We ran r²SCAN on trilithium niobate [P6_3mc] and found that its density is 3.32 g/cm³, its energy above competing phases is 20 meV/atom and its cohesive energy is 5.42 eV/atom. When FeHfO3 [Cmcm] is calculated with r²SCAN, the density is 9.13 g/cm³, the energy above competing phases is 124 meV/atom and the cohesive energy is 6.64 eV/atom.